Computed values

formula  symmetry  case  method  remark  result
Fm-3m ScSe(100) on R-3 Mo3Te4(11-20)  -  -  r²SCAN+rVV10  -  ideal work of separation 0.58 J/m2; closest atomic contact across the interface 2.80 Å; contact potential difference Φ(ScSe) − Φ(Mo3Te4) -2.18 eV
TlZr5  Cmmm  +2.4% biaxial strain in the (010) plane  PBEsol  -  density of states within about 0.2 eV of the Fermi energy 1.181 states/eV per atom; energy relative to the unstrained structure 7.483 meV per atom; average in-plane stress (tensile positive) 2.120 GPa
NiPd glass  -  -  r2SCAN  a learned potential made the glass; some cells are partly ordered; this method failed its lab check  κ_total(600 K) 24.3 W/(m K)
Hg3SeTe2  I-4m2  -1.5% uniaxial strain along [100]  r2SCAN  without LO-TO splitting  highest-frequency Γ mode without LO–TO splitting 149 1/cm
Sn2NiFeNb2  I-42d  -  r2SCAN  -  nearest-neighbour bond length d(Nb–Fe) 2.54 Å; nearest-neighbour bond length d(Ni–Sn) 2.56 Å
Mg13In16  I-43m  -  r2SCAN  -  average volume per atom 23.8 Å3/atom
Bi2BaO6  P-31m  -  r2SCAN  -  bulk modulus B0 77 GPa
TaNiPt4  Cmmm  -  r2SCAN  -  bulk modulus B0 257 GPa